DFT results

RbCdSb (P4/nmm, No. 129) was studied in HSEsol, where its total spin moment per formula unit equals 0.00 μB. Within r2SCAN+SOC, RuPtO4 (Cmmm, No. 65) (remark: other calculations of this phase find no net moment) is found to have a total spin moment of 1.15 μB per formula unit. Within PBEsol, HoGa2 (holmium digallide) (Fd-3m, No. 227) (remark: another spin order may be lower) is found to have a net moment per formula unit of 3.55 μB. Na3SbO (P-1) was studied in r2SCAN, where its total magnetic moment equals 0.00 μB per formula unit. Ga2Cr3O8 (P1, No. 1) was studied in r2SCAN+U, where its net magnetic moment per f.u. equals 8.00 μB. Within PBEsol, LiMgSc5V2N8 (P3m1) (remark: the magnetic order is undecided) is found to have a magnetic moment per formula unit of 0.00 μB. Gd2Fe12P7 (Pm, No. 6) was studied in r2SCAN, where its net moment per formula unit equals 9.43 μB. Within r2SCAN, NiIr3O6 (P2/m, No. 10) is found to have a net moment per formula unit of 1.59 μB. Within revPBE, Sc2V (P-6m2, No. 187) (remark: another spin order may be lower) is found to have a net magnetic moment of 0.79 μB per formula unit. Within r2SCAN, half-Heusler ErNiSb (F-43m) (remark: 4f moments left out) is found to have a total magnetic moment per formula unit of 0.00 μB. MnNiAl (P6_3/mmc, No. 194) was studied in r2SCAN (remark: the magnetic order is undecided), where its total spin moment per formula unit equals 3.9 μB. Within r2SCAN, CrMnIrAl (F-43m, No. 216) is found to have a magnetic moment per formula unit of 1.01 μB. Within PBE, YCo3 (R-3m, No. 166) is found to have a magnetic moment of 3.55 μB/formula unit. Within r2SCAN, La3Ni7B2 (R-3m, No. 166) is found to have a net magnetic moment of 0.00 μB/formula unit. Zn3Ga6SnGe2As3P9 (Cm, No. 8) was studied in PBEsol, where its net moment equals 0.00 μB/formula unit. Co2Mo2Te2O13 (P1, No. 1) was studied in r2SCAN+U+rVV10, where its net magnetic moment equals 0.00 μB/formula unit.